Computed values

HISS+SOC run on 2H-barium nickelate in P63/mmc, -3% uniaxial strain along [0001], other dimensions held finished: theoretical band gap = 3.9 eV
r2SCAN run on Sr2ZnGa3 in Cm finished: theoretical band gap = 0.0 eV
vdW-DF-cx run on Na2LiSb in P63/mmc finished: theoretical band gap = 0.8 eV
GLLB-SC run on SnS2 (tin(IV) sulfide), nanosheet, -1.2% biaxial strain in its plane finished: theoretical band gap = 2.8 eV
HSE06 run on Li2CdGeO4 in Pmn21 finished: theoretical band gap = 4.2 eV
r2SCAN run on Rb2MgGeTe4 in I-42m, +1.6% biaxial strain in the (100) plane finished: theoretical band gap = 1.2 eV
r2SCAN run on Hf2Cr3Mn in R-3m, +2.4% uniaxial strain along [11-20] finished: theoretical band gap = 0.0 eV
r²SCAN+rVV10 run on C3H3BrN2O3 in P21/m, -1% biaxial strain in the (001) plane finished: theoretical band gap = 3.2 eV
r²SCAN+D3(BJ)-ATM run on KCl2 in I4/mmm, on the lattice of RbCl2 finished: theoretical band gap = 3.0 eV
HSEsol+SOC run on V2ReS6 in Cm, +1.5% uniaxial strain along [010] finished: theoretical band gap = 0.0 eV
HSE06 run on BiNi2Te3 in C2/m finished: theoretical band gap = 0.0 eV
HSE06 run on AgAlTeS in Cc finished: theoretical band gap = 2.4 eV
HSE06 run on AlTe (aluminum monotelluride) in P63/mmc finished: theoretical band gap = 1.5 eV
r2SCAN run on V3N in R-3c finished: theoretical band gap = 0.0 eV; vs measured: V3N (phase not stated): band gap 0 eV (metallic, no gap)
PBEsol run on Pb3Sn3S4Se2 in P3m1, -1% uniaxial strain along [0001] finished: theoretical band gap = 0.0 eV
evGW0@r²SCAN run on BiNS2Cl6 in Immm finished: theoretical band gap = 2.9 eV
HSE06@PBE run on defect chalcopyrite mercury gallium selenide, +2% uniaxial strain along [001] finished: theoretical band gap = 1.8 eV; vs measured: unstrained HgGa2Se4 (defect chalcopyrite, I-4): band gap 1.95 eV (298 K)
r²SCAN+rVV10 run on LaHICl in P63mc finished: theoretical band gap = 3.7 eV
HSE12s run on Ta3Cu2 in I4/mmm finished: theoretical band gap = 0.0 eV
HSE06 run on TaNb3CN3 in P3m1 finished: theoretical band gap = 0.0 eV
r2SCAN run on FeRh4Cu in P4/mmm finished: theoretical band gap = 0.0 eV
HSE06 run on Tl3InBr4 in I4/mmm finished: theoretical band gap = 2.0 eV
HSE06 run on CrTiSnO6 in P42nm finished: theoretical band gap = 1.9 eV
HSE06 run on Sc3Hf3MnTeSe in P-6 finished: theoretical band gap = 0.0 eV